Simulation summary

cubic rubidium hexabromostannate / LAK / cell volume V (36 atoms) 1228 Å³ / volume per atom 34.11 Å³
BiScUO₆ (No. 163) / r2SCAN / unit-cell volume 260.5 Å³ / number of formula units Z 2
Hf₄ZrC₄N (No. 44) / r2SCAN / unit cell volume 247.8 Å³ / number of atoms in the cell 20
In₃AlN₄ (No. 12) / PET-MAD-S 1.6+D3(BJ) (machine-learned potential) / unit cell volume 182.4 Å³ / number of formula units Z 2
Sr₂SnTiO₆ (No. 225) / SevenNet-0 (machine-learned potential) / unit cell volume (Z = 4) 523.2 Å³
NaNbS3 (R3c) / r2SCAN / unit-cell volume (hexagonal axes) 654.3 Å³ / number of formula units Z 6
BaFBr (No. 62) / AM05 / unit cell volume (12 atoms) 378.2 Å³
Ba₃Bi₂TeO₉ (No. 165) / HSE06+D3 / cell volume 477.6 Å³ / number of atoms in the cell 30
Sc₄HgS₂ (No. 63) / r2SCAN / volume of the unit cell 566.2 Å³ / number of formula units Z 4
Ti₅Pt₃ (No. 115) / r2SCAN-L / volume of the unit cell (8 atoms) 126.0 Å³
Si2GeSn (Cm) / HSE06 / cell volume 399.9 Å³ / number of formula units Z 4 / volume per atom 24.99 Å³
MnW₂Co₃Pt₃Ni₃ (No. 2) / r2SCAN / unit cell volume (Z = 1) 154.1 Å³
Ru₅B₂ (No. 194) / r2SCAN / unit cell volume (14 atoms) 162.0 Å³
ordered Cu₃Sn₀.₅Ge₀.₅ (No. 123) / HISS / cell volume V (8 atoms) 107.9 Å³ / volume per atom 13.48 Å³
LaLuSc₂Al₄O₁₂ (No. 12) / PBE / unit cell volume (40 atoms) 462.2 Å³ / volume per atom 11.55 Å³
Tl2ZrF6 (Fm-3m) / r2SCAN+rVV10 / volume of the conventional unit cell 640.1 Å³ / number of atoms in the cell 36
Ir₃O₈ (No. 65) / LDA / unit-cell volume (22 atoms) 241.4 Å³
Y2Ir2O7 (Fd-3m) / r2SCAN-L / unit cell volume (Z = 8) 1061 Å³
TmPdGa₂ (No. 63) / r2SCAN / cell volume V (Z = 4) 285.0 Å³ / volume per atom 17.81 Å³
Ge₂Sn₃S₂Se₈ (No. 156) / HSE06+D3 / unit-cell volume (15 atoms) 367.7 Å³
Hf₃Fe₈Ga (No. 160) / r2SCAN / volume of the unit cell (hexagonal axes, Z = 3) 503.6 Å³
Pb₂BeO₃ (No. 150) / HSE06+D3 / unit cell volume 109.1 Å³ / number of atoms in the cell 6 / volume per atom 18.19 Å³
CsMgBi (P4/nmm) / PBE / unit cell volume (6 atoms) 239.2 Å³ / volume per atom 39.86 Å³
Bi₄GeTe₇ (No. 164) / optB88-vdW / unit cell volume 411.0 Å³ / number of atoms in the cell 12
Pd3Fe (C2/m) / PET-OMat-S (machine-learned potential) / unit cell volume (Z = 2) 112.3 Å³
Ba2CuZnFe2F14 (C2/c) / r2SCAN+U / conventional cell volume (Z = 4) 1053 Å³
LiBO₂ (lithium metaborate) (No. 152) / r2SCAN / cell volume 84.36 Å³ / number of formula units Z 3
fluorite calcium fluoride / WC / volume of the unit cell (Z = 4) 160.2 Å³
Ca2Co2CSi (C2/m) / PBEsol / cell volume V 198.9 Å³ / number of formula units Z 2
Li₂ZnH₄ (No. 227) / PBE / unit-cell volume 488.3 Å³ / number of formula units Z 8
Zn₈GaAl₂ (No. 12) / r2SCAN / cell volume 329.6 Å³ / number of formula units Z 2
LaAgIn₅ (No. 123) / r2SCAN+SOC / volume of the conventional unit cell (Z = 1) 180.6 Å³